DFT results

Formula; Space group; Case; Theory; Size of cubic forces relative to harmonic forces in per cent for classical thermal motion; 4ph percentage of the scattering rate of heat-carrying modes; Coherences' conductivity κC as a percentage of total lattice thermal conductivity
La₃PdO₆; R-3; at 600 K; DFT-r2SCAN; 22; 8; 21